DFT-r2SCAN gives trigonal AcInO₆Te in P3̄1c, trigonal an average In Bader charge of 1.98 e, an average Ac Bader charge of 2.43 e, an average Te Bader charge of 3.42 e and an average O Bader charge of -1.31 e.
DFT-r2SCAN gives tetragonal GaMnPt₅ in P4/mmm, tetragonal an average Mn Bader charge of 1.15 e, an average Pt Bader charge of -0.40 e and an average Ga Bader charge of 0.86 e.
r2SCAN+rVV10 predicts that tetragonal Ga₄GeSb₂Te in I4̄2m, tetragonal has an average Ga Bader charge of 0.42 e, an average Ge Bader charge of -0.35 e, an average Sb Bader charge of -0.40 e and an average Te Bader charge of -0.56 e.
DFT-r2SCAN predicts that orthorhombic Ba₃FO₂ in Immm, orthorhombic has an average Ba Bader charge of 1.30 e, an average O Bader charge of -1.50 e and an average F Bader charge of -0.90 e.
r2SCAN+rVV10 predicts that K2PbCl8 in C2/m has an average K Bader charge of 0.88 e, an average Pb Bader charge of 1.78 e and an average Cl Bader charge of -0.44 e.
DFT-r2SCAN gives hexagonal AlCuHf in P6̄2m, hexagonal an average Hf Bader charge of 1.46 e, an average Cu Bader charge of -2.41 e and an average Al Bader charge of 0.94 e.
r2SCAN+rVV10 gives rhombohedral Cl₆GaTl₂Y in R3̄, rhombohedral an average Tl Bader charge of 0.78 e, an average Y Bader charge of 2.16 e, an average Ga Bader charge of 0.77 e and an average Cl Bader charge of -0.75 e.
DFT-r2SCAN predicts that orthorhombic InPd₃Sn₂ in Cmcm, orthorhombic has an average Pd Bader charge of -0.64 e, an average In Bader charge of 0.66 e and an average Sn Bader charge of 0.63 e.
r2SCAN+rVV10 predicts that SrCaSn2Cl8 in P-1 has an average Sr Bader charge of 1.64 e, an average Ca Bader charge of 1.61 e, an average Sn Bader charge of 1.36 e and an average Cl Bader charge of -0.75 e.
DFT-r2SCAN predicts that Ni5Al2 in Cccm has an average Ni Bader charge of -0.78 e and an average Al Bader charge of 1.96 e.
DFT-r2SCAN predicts that tetragonal PrPtSi in I4₁md, tetragonal has an average Pr Bader charge of 1.68 e, an average Pt Bader charge of -1.79 e and an average Si Bader charge of 0.11 e.
DFT-r2SCAN gives tetragonal As₄IrLa₂Ni₃ in P4̄m2, tetragonal an average La Bader charge of 1.57 e, an average Ni Bader charge of -0.08 e, an average Ir Bader charge of -0.79 e and an average As Bader charge of -0.53 e.
DFT-r2SCAN gives tetragonal Ga₂TiV₅ in P4̄m2, tetragonal an average Ti Bader charge of 0.97 e, an average V Bader charge of 0.33 e and an average Ga Bader charge of -1.30 e.
DFT-r2SCAN predicts that monoclinic Cu₂SSe₃SiZn in Cm, monoclinic has an average Cu Bader charge of 0.45 e, an average Zn Bader charge of 0.87 e, an average Si Bader charge of 2.22 e, an average Se Bader charge of -0.95 e and an average S Bader charge of -1.14 e.
DFT-r2SCAN predicts that tetragonal B₂NiRh₅Sc₂ in P4/mbm, tetragonal has an average Sc Bader charge of 1.64 e, an average Ni Bader charge of 0.09 e, an average Rh Bader charge of -0.63 e and an average B Bader charge of -0.12 e.
DFT-r2SCAN predicts that monoclinic B₂O₅SrZn in C2, monoclinic has an average Sr Bader charge of 1.68 e, an average Zn Bader charge of 1.35 e, an average B Bader charge of 2.41 e and an average O Bader charge of -1.57 e.
DFT-r2SCAN gives orthorhombic BeMnS₃Tl in Cmcm, orthorhombic an average Tl Bader charge of 0.69 e, an average Be Bader charge of 1.67 e, an average Mn Bader charge of 1.35 e and an average S Bader charge of -1.24 e.
DFT-r2SCAN gives hexagonal Ni₅Pu in P6/mmm, hexagonal an average Pu Bader charge of 1.37 e and an average Ni Bader charge of -0.27 e.
DFT-r2SCAN gives orthorhombic AlAu₈Ge₂ in Immm, orthorhombic an average Au Bader charge of -0.37 e, an average Al Bader charge of 1.97 e and an average Ge Bader charge of 0.50 e.
DFT-r2SCAN gives orthorhombic As₂SrZn₂ in Pnma, orthorhombic an average Sr Bader charge of 1.47 e, an average Zn Bader charge of 0.48 e and an average As Bader charge of -1.22 e.
r2SCAN+rVV10 predicts that Tl3InBr6 in P42/m has an average Tl Bader charge of 0.72 e, an average In Bader charge of 1.53 e and an average Br Bader charge of -0.61 e.
DFT-r2SCAN predicts that V2AuGa in P4/mmm has an average V Bader charge of 0.82 e, an average Au Bader charge of -1.50 e and an average Ga Bader charge of -0.15 e.
r2SCAN+rVV10 gives Fr2NaScBr6 in Fm-3m an average Fr Bader charge of 0.87 e, an average Na Bader charge of 0.87 e, an average Sc Bader charge of 1.93 e and an average Br Bader charge of -0.76 e.
DFT-r2SCAN gives tetragonal Au₄Zn₃ in I4/mmm, tetragonal an average Au Bader charge of -0.44 e and an average Zn Bader charge of 0.59 e.